Computed values

* Janus SnSSe in P3m1, sheet, 4 layers: HSE06@PBE (remark: doubtful) surface ionization potential (IP) 6.83 eV